## Sr5Al2Sb6 in Pnma, orthorhombic, oxygen-for-antimony substitution, site 8d at 0.17 0.56 0.17
r2SCAN+rVV10 with HSE06 band edges results
remark: further charges may be stable
transition level (−/+) above Ev: 0.80 eV
transition level (−/+) below Ec: 0.49 eV

## Sc3Rh3GeAs2 in P-62m, hexagonal
r²SCAN results
germanium electric field gradient (Vzz): -5.01 ×10²¹ V/m²
Ge quadrupolar asymmetry parameter ηQ: 0.00
abs(CQ) for Ge: 23.8 MHz
highest nuclear quadrupole resonance frequency of germanium: 3.96 MHz
arsenic electric field gradient (Vzz): -9.44 ×10²¹ V/m²
As quadrupolar asymmetry parameter ηQ: 0.00

## CaPtAl3 in Pnma, orthorhombic
r²SCAN results
spectral extent of optical hyperbolicity: 0.00 eV
average imaginary part of the interband relative permittivity (800–2500 nm): 38

## Na2S5 in Pnma, orthorhombic
r2SCAN+rVV10 results
enthalpy of formation: -0.62 eV atom⁻¹
measured: formation enthalpy -410 kJ/mol (298.15 K)

## BaCu2SnSeS3 in P1, triclinic, positive charge carriers (holes)
HSE06 with spin–orbit coupling results
S (300 K, doping 1e+18 cm⁻³): 510 μV/K
S (300 K, doping 1e+19 cm⁻³): 316 μV/K
S (300 K, doping 1e+20 cm⁻³): 151 μV/K
S (300 K, doping 1e+21 cm⁻³): 76 μV/K

## MgCdZnTeSe2 in Pm, monoclinic
PET-OMat-S (machine-learned potential) results
enthalpy of formation: -0.75 eV atom⁻¹

## Ba2Cu2Zn15 in R-3m, rhombohedral
r²SCAN results
interband imaginary permittivity ε″ at 3 eV: 11
interband imaginary permittivity ε″ at 5 eV: 4.0

## Ba2MgB6O12 in R-3, rhombohedral, missing oxygen atom, site 18f at 0.05 0.22 0.41
DD-RSH-CAM results
transition level (0/2+) above Ev: 4.87 eV
transition level (0/2+) below Ec: 4.60 eV
acceptor ionization energy (−/0): 7.65 eV
acceptor level (−/0) below Ec: 1.83 eV
double acceptor level (2−/−) above Ev: 8.40 eV
double acceptor level (2−/−) below Ec: 1.07 eV